Computed values

Calculations on CaWF5 [P21/c] with HSE06 hybrid DFT yield a largest unsigned sphere-projected magnetic moment among tungsten sites of 1.43 μ_B.
Calculations on MgCo6As2P2 [Amm2] with HSE06 hybrid DFT yield a largest unsigned sphere-projected magnetic moment among cobalt sites of 1.48 μ_B and a largest unsigned sphere-projected magnetic moment among phosphorus sites of 0.10 μ_B.
With HSE06 hybrid DFT, we obtain for Li3IrO4 [C2/m] a largest unsigned sphere-projected magnetic moment among iridium sites of 0.84 μ_B and a largest unsigned sphere-projected magnetic moment among oxygen sites of 0.28 μ_B.
With HSE06 hybrid DFT, we obtain for FeHf(SO4)3 [Cc] a largest unsigned sphere-projected magnetic moment among iron sites of 3.51 μ_B.